Calculated properties

Formula  Symmetry  Functional  Result
Ir (111) on top of Zr₃Al₃C₅ (0001)  -  r²SCAN+rVV10  W_sep 4.16 J m⁻²; smallest cross-interface atomic separation 2.42 Å; contact potential difference 2.77 eV
SiO₂ (100) [P4₁2₁2] on top of ZnSe (110)  -  r²SCAN+rVV10  smallest cross-interface atomic separation 1.84 Å
SrPt2InSb  P21/m  r2SCAN meta-GGA  DOS at the Fermi level (SOC included) 0.50 per eV per atom
cubic ScNiRuAl  #216  r2SCAN meta-GGA  reflectance at 450 nm 40 %; reflectance at 550 nm 44 %; reflectance at 633 nm 47 %; reflectance at 650 nm 49 %
dittmarite-type NH₄NiPO₄·H₂O  -  HSE06 hybrid DFT  highest Ni on-site moment magnitude within atom-centered spheres 1.73 Bohr magnetons
monoclinic GaAlCrF₆  #5  HSE06 hybrid DFT  electronic dielectric constant 2.30; refractive index 1.52; birefringence 0.013; reflectivity below the band gap 0.042; electronic dipole polarizability 9.73 Å³ per formula unit
tetragonal Sr₂EuTl₃  #123  r2SCAN meta-GGA  NN Eu–Tl separation 3.43 Å; NN Sr–Tl separation 3.52 Å
triclinic C₁₅H₁₃BrCl₂N₂O₃  #2  r²SCAN+rVV10  formation energy relative to the convex hull 258 meV per atom; cohesion energy 4.92 eV/atom; density ρ 1.85 g/cm³